Calculated properties

[r2SCAN] NiYLa₂ [Pnma, #62]: unit cell volume = 470.9 Å³, number of atoms in the cell = 16
[PBEsol] V₂Hf₃C₂ [I4/mmm, #139]: unit cell volume (14 atoms) = 199.6 Å³, volume per atom = 14.26 Å³
[r2SCAN] chalcopyrite cadmium tin arsenide [I4̄2d, #122]: unit cell volume (16 atoms) = 454.0 Å³
[AM05] HgMgO₂ [P3m1, #156]: volume of the unit cell = 58.05 Å³, number of atoms in the cell = 4, volume per atom = 14.51 Å³
[PET-OMAD-S (machine-learned potential)] AlMg₂GeP [P2₁/m, #11]: unit cell volume (Z = 2) = 197.2 Å³
[r2SCAN+rVV10] sodium peroxide (Na₂O₂) [P6̄2m, #189]: cell volume (Z = 3) = 143.6 Å³
[r2SCAN+rVV10] AlTl₂Se₂Br [Cccm, #66]: unit-cell volume = 692.2 Å³, number of atoms in the cell = 24
[r2SCAN] Ce2Pt3Al5 [Cmc21]: volume of the unit cell (40 atoms) = 744.4 Å³, volume per atom = 18.61 Å³
[r2SCAN] AgPt₅Mg₆ [P2/m, #10]: unit cell volume = 189.7 Å³, number of formula units Z = 1
[PET-OMat-S (machine-learned potential)] TiW [P4₂/mmc, #131]: unit-cell volume = 131.4 Å³, number of atoms in the cell = 8
[HSEsol] Tl₄SSe [P1̄, #2]: unit cell volume (6 atoms) = 183.6 Å³
[PBEsol] Ca₄H₃F₅ [P4̄3m, #215]: unit-cell volume = 158.0 Å³, number of formula units Z = 1, volume per atom = 13.17 Å³
[PET-MAD-S 1.6 (machine-learned potential)] HgCdAsF [R3m, #160]: unit-cell volume (hexagonal axes) = 302.5 Å³, number of formula units Z = 3
[SevenNet-0+D3(BJ) (machine-learned potential)] octalithium plumbate (Li₈PbO₆) [R3̄, #148]: cell volume V (hexagonal axes) = 406.0 Å³, number of atoms in the cell = 45, volume per atom = 9.022 Å³
[r2SCAN+rVV10] monoclinic GaAlO3 [C2/m]: cell volume = 195.4 Å³, number of atoms in the cell = 20
[r2SCAN] FeSi16H12 [P-1]: unit cell volume (58 atoms) = 1027 Å³